Computed values

| Formula | Symmetry | Theory | SHC for spin along the spin-current direction (r2SCAN) [ħ/e S/cm] | Spin Hall conductivity (r2SCAN) [ħ/e S/cm] |
|---|---|---|---|---|
| TlBi2Te | P4/mmm | r2SCAN, intrinsic part, bands filled at 300 K | 159 | 127 |